crystal & space group & system & theory & remark & result & expt. \\
\hline
Mg2Au3Al & Cmmm, no. 65 & (130)-oriented surface, top layer a half-occupied layer of Mg2Al, then Au & r²SCAN & - & outer atoms move out from slab middle (Mg) -0.16 Å; outer atoms move out from slab middle (Al) -0.45 Å & - \\
Ba2SeH2 & I4/mmm, no. 139 & - & PET-MAD-S 1.6 (machine-learned potential) & - & formation energy -1.31 eV per atom & - \\
CsLaTeCl2 & Cmcm, no. 63 & - & r2SCAN+rVV10 & - & electrons per atom (filled shells, Cs 5p) 6.0; band centre from the valence band top (filled shells, Cs 5p) -7.11 eV; electrons per atom (filled shells, La 5d) 1.7; electrons per atom (filled shells, La 4f) 0.2; band centre from the valence band top (filled shells, La 4f) -1.20 eV; electrons per atom (filled shells, Te 5s) 1.7 & - \\
CuMnSbS4 & Imma & - & r²SCAN & - & rms displacement along one axis at 298 K (Cu) 0.116 Å; rms displacement along one axis at 298 K (Mn) 0.099 Å; rms displacement along one axis at 298 K (Sb) 0.094 Å; rms displacement along one axis at 298 K (S) 0.098 Å & - \\
Ac(CN2)F & P21/m & - & r²SCAN & - & mean Bader charge (Ac) 2.38 e; mean Bader charge (C) 1.74 e; mean Bader charge (N) -1.64 e; mean Bader charge (F) -0.84 e & - \\
La2FeAlO6 & P4/mmm & - & PBEsol+DMFT & - & largest lasting moment of a d shell in the paramagnet 4.627 μB; largest instantaneous moment of a d shell 4.661 μB & - \\
InSn2Br5 & I4/mcm & electrons & r2SCAN+SOC & - & Seebeck coefficient at 900 K (doping 1e+18 per cm³) -623 μV/K; Seebeck coefficient at 900 K (doping 1e+19 per cm³) -426 μV/K; Seebeck coefficient at 900 K (doping 1e+20 per cm³) -234 μV/K; Seebeck coefficient at 900 K (doping 1e+21 per cm³) -98 μV/K & - \\
Cu2InAlTe4 & I-42m, no. 121 & - & r2SCAN+rVV10 & - & bulk over shear modulus 2.32; longitudinal sound speed 3.92 km/s; transverse sound speed 2.05 km/s; mean sound speed 2.30 km/s; Debye temperature 224 K; minimum lattice thermal conductivity 0.48 W/(m K) & - \\
La4PtSe2S & P2/m, no. 10 & - & r2SCAN+rVV10 & - & bulk modulus 73 GPa & - \\
La7Mg & Fm-3m, no. 225 & - & r²SCAN & - & calculated band gap 0.00 eV & - \\
Tl2IrBr2Cl4 & C2/m, no. 12 & - & HSE & - & calculated least direct gap 0.87 eV & - \\
CaCu6Ge2 & P4/mmm, no. 123 & compare: mixture & PBEsol against the same mixture relaxed again & - & energy in PBEsol above the mixture of its competing phases 48 meV per atom & - \\
hexagonal niobium disilicide & - & (10-12)-oriented surface & r²SCAN & - & work function 4.75 eV & NbSi2 (P6222): work function = 4.2 eV \\
Ba2GdMoO6 & C2/m, no. 12 & - & r2SCAN+U & - & mean Bader charge (Ba) 1.58 e; mean Bader charge (Gd) 2.10 e; mean Bader charge (Mo) 2.66 e; mean Bader charge (O) -1.32 e & - \\
Na3Sc2SbS6 & C2/m, no. 12 & - & r²SCAN & - & electron mass (at 12° from [101]) 1.1 m_e; electron mass (along b) 1.6 m_e; electron mass (at 14° from [10−1]) 1.6 m_e & - \\
Ba2Rh2Ir3B4 & Fmmm, no. 69 & - & r²SCAN & - & interband ε2 (3 eV) 11; interband ε2 (5 eV) 8.8 & - \\
monoclinic lanthanum monosilicate & - & Si 2p photoelectron line, reference: silicon, in space group 227 & r²SCAN & - & binding energy from the valence band top 98.90 eV; binding energy shift 0.11 eV; initial state part of the shift -1.86 eV; screening part of the shift 1.97 eV & - \\
CA2 & Pmn21, no. 31 & - & r²SCAN & - & powder d 0.48 pm/V; largest d with pump and harmonic polarised alike 1.17 pm/V; Miller ratio 0.112 pm/V & - \\
C7H3AsF8N4S3 & P-1, no. 2 & - & r2SCAN+rVV10 & - & volume 12.7 Å³ per atom & - \\
SrCuTaS4 & P21/m, no. 11 & - & r2SCAN+rVV10 shifted to the HSE06 gap & - & onset of direct absorption at 1 per μm 3.06 eV; calculated onset above band gap 0.11 eV; onset of direct absorption at 10 per μm 3.39 eV; direct absorption at 589 nm 0.00 per μm; efficiency of an ideal solar cell 0.5 μm thick by direct absorption 3.8 % & - \\
BaYInO4 & P21/c, no. 14 & - & r2SCAN shifted to the HSE06 gap & - & onset of direct absorption at 1 per μm 4.58 eV; calculated onset above band gap 0.39 eV; onset of direct absorption at 10 per μm 5.40 eV; direct absorption at 589 nm 0.00 per μm; efficiency of an ideal solar cell 0.5 μm thick by direct absorption 0.0 % & - \\
C28H40N4O4 & P-1, no. 2 & - & r2SCAN+rVV10 & - & electrons per atom (filled shells, N 2p) 3.3; band centre from the valence band top (filled shells, N 2p) -5.49 eV & - \\
CuMgInTe3 & Cm, no. 8 & - & r2SCAN+SOC & The undoped crystal's own electrons and holes change the coefficient by 10 μV/K or more up to 10¹⁸ per cm³ at 900 K, and the second set's often at heavier doping and lower temperature too. Those values hang on the gap, and on giving electrons and holes the same relaxation time. r2SCAN usually makes a gap too narrow. HSE06 gives these bands a gap of 1.24 eV & undoped Seebeck coefficient (best conducting, 600 K) -239 μV/K; undoped Seebeck coefficient (best conducting, 900 K) -180 μV/K; undoped Seebeck coefficient (second, 600 K) -450 μV/K; undoped Seebeck coefficient (second, 900 K) -288 μV/K; undoped Seebeck coefficient (third, 600 K) -610 μV/K; undoped Seebeck coefficient (third, 900 K) -410 μV/K & - \\
CoFeF6 & P-1, no. 2 & - & r2SCAN+U & - & bulk over shear modulus 0.96; longitudinal sound speed 4.18 km/s; transverse sound speed 2.76 km/s; mean sound speed 3.02 km/s; Debye temperature 389 K; minimum lattice thermal conductivity 1.0 W/(m K) & - \\